We ran r2SCAN with HSE06 band edges on the H_i defect in orthorhombic aluminium molybdate and found that its (1+/0) CTL above the VBM is 3.85 eV, its (1+/0) CTL below the CBM is 1.44 eV, its (0/1−) CTL above the VBM is 4.78 eV and its (0/1−) CTL below the CBM is 0.50 eV.